With r2SCAN meta-GGA, we obtain for BaZnO2 (No. 152) a Fröhlich αe of 1.93, a large-polaron binding energy Ep (electrons) of 100.5 meV, an effective mass of the large electron polaron of 0.569 m0, a hole Fröhlich coupling constant α of 5.43, a large hole polaron binding energy of 299.4 meV and a Fröhlich polaron mass for holes of 15.734 m0.
Calculations on K2CaPu3O12 (No. 12) with r2SCAN meta-GGA yield a conduction-band density-of-states effective mass of 7.7 m0, a conduction-band effective DOS at 300 K of 5.4e+20 cm⁻³, an energy difference from the first conduction band to the next with the same spin of 0.00 eV, a separation between the spin-up and spin-down conduction band minima of 0.12 eV, an effective mass (holes) of 43 m0 and a density-of-states mass md* for holes of 13 m0.
Calculations on K2ThGeSeS3 (No. 6) with HLE17 (remark: doubtful) yield a hole conductivity effective mass (directional harmonic mean) of 1.017 m0.
Calculations on Pb3Se4 (No. 3) with r²SCAN+rVV10 (remark: without spin-orbit coupling) yield a theoretical energy band gap of 0.5 eV.
Calculations on CrMoSi4C6 (No. 156) with r2SCAN meta-GGA yield an atomic volume of 11 Å³ per atom.
Calculations on the (110) face of ordered Mg0.25Hg0.25Zn0.5S (No. 121) (MgHgS2-terminated, with Zn2S2 beneath, from the bulk band edges) with HSE06 hybrid DFT yield a surface electron affinity of 3.9 eV.
Calculations on a native O interstitial (O_{i}) in Ge(TeO3)2 (No. 14) (in the growth that favours it most) with r²SCAN with HSE06 band edges (remark: further charges may be stable) yield an energy of formation for net charge +1 with the electron chemical potential at the VBM of 1.32 eV, an energy of formation for net charge 0 with the electron chemical potential at the VBM of 2.35 eV and an energy of formation for net charge -2 with the electron chemical potential at the VBM of 8.84 eV.
With r2SCAN meta-GGA, we obtain for the (11-20) surface of Ca2CuZn2P3 (P63/mmc) (ending in Ca2CuZn2P3 over Ca2CuZn2P3, from the bulk band edges) an E_vac − E_VBM of 3.5 eV.